Within HSE06, NaMgC2O6 [R-3] is found to have a largest sphere-integrated O moment magnitude of 0.11 μB. SrAl4S7 [Pmn21] was studied in r2SCAN, where its Fröhlich polaron constant α of conduction electrons equals 2.81, its polaronic binding energy of a conduction electron equals 75 meV, its m*_pol (electron) equals 1.3 mₑ and its mean energy of the longitudinal polar phonons equals 25 meV. The point defect N_Sb in half-Heusler yttrium platinum antimonide was studied in r2SCAN with HSE06 band edges, where its zero-phonon line (ZPL) for electron capture at q = 0 equals 0.61 eV, its E_rel (e⁻ capture at q = 0) equals 0.07 eV, its luminescence band maximum for radiative capture of an electron by the defect with charge 0 equals 0.54 eV and its full width at half maximum of the emission band at 300 K for electron capture at charge 0 equals 0.14 eV. P2O5 [Fdd2] (at 600 K) was studied in r2SCAN, where its median group velocity of heat-carrying phonons equals 2.6 km/s. The (10-17) surface of Al5BO5 [R3] was studied in r2SCAN (remark: may be polar), where its surface energy σ equals 1.56 J/m2. SnAu2Te [P2_1/m] was studied in r2SCAN+rVV10, where its calculated E_g^SOC equals 0.00 eV. SnRuMg [Imma] was studied in r2SCAN, where its average Mg Bader charge equals 1.55 e, its average Ru Bader charge equals -1.47 e and its average Sn Bader charge equals -0.08 e. alpha-beryllium hydride [Ibam] was studied in r2SCAN, where its G (polycrystalline average) equals 26.4 GPa, its polycrystalline Young's modulus E equals 59.7 GPa, its polycrystalline Poisson's ratio ν equals 0.132, its elastic stiffness c11 equals 50.2 GPa, its elastic stiffness c12 equals 2.0 GPa and its elastic stiffness c13 equals 3.0 GPa. InNb6Ta [Pm-3] was studied in r2SCAN, where its L* value equals 83, its a* (CIELAB colour) equals 0.00, its yellowness (b*) equals 3 and its C*_ab equals 3. Within r2SCAN+rVV10, a self-trapped hole in Cu2CdGeTe4 [I-42m] (remark: no self-trapped carrier was found) is found to have a polaron stabilization energy of 0.00 eV. Within r2SCAN, Zr2MnZn [P4/mmm] is found to have a zirconium 4d density of states at the Fermi energy per eV per zirconium atom of 0.84, a manganese 3d density of states at the Fermi energy per eV per manganese atom of 1.07 and a zinc 3d density of states at the Fermi energy per eV per zinc atom of 0.012. Within r2SCAN, RuP3 [P-1] (600 K) is found to have an intragrain lattice thermal conductivity along a for a grain size of 100 nm of 9.4 W m-1 K-1, an intragranular κ_lat along the b axis (grain size 100 nm) of 8.9 W m-1 K-1 and a κ_L ∥ c (within one 100 nm grain) of 8.2 W m-1 K-1. Within r2SCAN, a (112) slab of Sn4Th [P4/mmm] is found to have a surface energy σ of 0.58 J/m2. PdRuNb2 [P4/mmm] was studied in r2SCAN, where its principal EFG component V_zz at the Nb site equals 1.26 ×10²¹ V/m², its asymmetry parameter η of the Nb EFG tensor equals 0.69, its Nb quadrupolar coupling constant C_Q (absolute value) equals 9.71 MHz, its highest nuclear quadrupole resonance frequency of niobium equals 1.55 MHz, its principal EFG component V_zz at the Ru site equals 2.18 ×10²¹ V/m² and its asymmetry parameter η of the Ru EFG tensor equals 0.00. Within r2SCAN with spin-orbit coupling in second variation, GaCo3Fe2 [P-3m1] is found to have an orbital moment m_L of the most magnetic atom calculated with r²SCAN of 0.041 μB. Within r2SCAN with HSE06 band edges, the point defect Gd_Na in sodium lutetium sulfide (NaLuS2) [R-3m] (growth conditions most conducive to defect formation) (remark: further charges may be stable) is found to have a defect formation energy ΔH_D,q (q = +2, E_F = E_V) of -5.17 eV. melilite-type Be2Er2GeO7 (300 K) was studied in r2SCAN, where its frequency ω at which the normalized cumulative κ_L of 100 nm grains reaches 50% equals 64 cm⁻¹ and its frequency ω at which the normalized cumulative κ_L of 100 nm grains reaches 90% equals 325 cm⁻¹. Within LDA, Sn2NbSe6 [C2/m] (under an applied pressure of 2 GPa) is found to have a density of states within about 0.2 eV of the Fermi energy of 0.273 states/eV per atom. Within BLYP, chalcopyrite CuGaS2 [I-42d] is found to have an elastic stiffness c33 of 92.1 GPa, an elastic stiffness c44 of 47.1 GPa and an elastic stiffness c66 of 47.0 GPa. Within r2SCAN, FeNa2Se2 [Ibam] is found to have a principal EFG component V_zz at the Na site of -0.29 ×10²¹ V/m², an asymmetry parameter η of the Na EFG tensor of 0.50, a Na quadrupolar coupling constant C_Q (absolute value) of 0.732 MHz, a highest nuclear quadrupole resonance frequency of sodium of 0.381 MHz, a principal EFG component V_zz at the Fe site of -3.19 ×10²¹ V/m² and an asymmetry parameter η of the Fe EFG tensor of 0.66. Li2FrP [Pmmn] was studied in PET-MAD-S 1.6 (machine-learned potential), where its elastic-constant Debye temperature T_D equals 181.8 K. Electrons in K3PdH5 [P4/mbm] was studied in r2SCAN + SOC, where its Seebeck coefficient at 600 K and a carrier concentration of 1e+18 cm⁻³ equals -665 uV/K, its Seebeck coefficient at 600 K and a carrier concentration of 1e+19 cm⁻³ equals -467 uV/K, its Seebeck coefficient at 600 K and a carrier concentration of 1e+20 cm⁻³ equals -274 uV/K and its Seebeck coefficient at 600 K and a carrier concentration of 1e+21 cm⁻³ equals -112 uV/K. Within r2SCANh, Sr5Bi2Te2 [R3] is found to have a V/N of 37.5 Å³ per atom. Mg3CdSe4 [P-43m] was studied in r2SCAN+rVV10, where its density ρ equals 3.91 g/cm^3, its energy relative to competing phases equals 19 meV/atom and its cohesive energy equals 3.47 eV atom⁻¹.